Simulation summary

## NpPd2Au3 in Imm2
r2SCAN meta-GGA results
number of 5d electrons per gold atom in filled states: 9.6
normalized first moment of the occupied Au 5d projected density of states about EF: -4.59 eV

## V3MnGa in C2/m
r2SCAN meta-GGA results
number of 4p electrons per gallium atom in filled states: 2.7
normalized first moment of the occupied Ga 4p projected density of states about EF: -3.10 eV